| Formula | Space group | System | measured | Functional | Result |
|---|---|---|---|---|---|
| Co2PtNiCu4 | P3m1 | - | - | PBEsol+DMFT | Sommerfeld coefficient 105.76 mJ/(mol K²) |
| half-Heusler MgCuSn | - | - | - | r2SCAN | E_hull 0.0 meV/atom; cohesion energy 3.14 eV per atom; electronic DOS g(EF) 0.33 per eV per atom; bare electronic specific heat coefficient γ 2.31 mJ/(mol K²); mass density 5.82 g cm⁻³; formation enthalpy with spin-orbit coupling -0.189 eV per atom |
| Nb3W4Mo | P4/mmm, #123 | - | - | PBEsol+DMFT | Sommerfeld coefficient 9.776 mJ/(mol K²) |
| PdNiTe4 | P2/m, #10 | under +6.75% shear between [001] and [010] | - | PBEsol+DMFT | Sommerfeld coefficient 7.110 mJ/(mol K²) |
| Ti2PdCu2Zn2 | R-3m, #166 | - | - | r2SCAN | E_hull 82 meV/atom; cohesion energy 3.71 eV per atom; electronic DOS g(EF) 0.31 per eV per atom; bare electronic specific heat coefficient γ 5.11 mJ/(mol K²); mass density 7.86 g cm⁻³ |
| Nb3Mo | C2/m, #12 | - | Nb0.75Mo0.25 (alloy, bcc, Im-3m): Sommerfeld coefficient = 4.52 mJ/(mol K²) | PBEsol+DMFT | Sommerfeld coefficient 10.416 mJ/(mol K²) |
| KPr(SeO4)2 | P21/c, #14 | - | - | r2SCAN | S_vib(50 K) 26 J/(mol K); S_vib(100 K) 86 J/(mol K); S_vib(200 K) 192 J/(mol K); S_vib(298 K) 274 J/(mol K); S_vib(600 K) 449 J/(mol K); S_vib(1000 K) 593 J/(mol K) |
| HfZn2Si | P4/mmm, #123 | - | - | r2SCAN | E_hull 107 meV/atom; cohesion energy 3.81 eV per atom; electronic DOS g(EF) 0.28 per eV per atom; bare electronic specific heat coefficient γ 2.64 mJ/(mol K²); mass density 9.10 g cm⁻³; formation enthalpy with spin-orbit coupling -0.320 eV per atom |